Calculated properties

amorphous Ga21Te79 by r2SCAN with HSE06's shift => real part of the refractive index at 1550 nm 4.154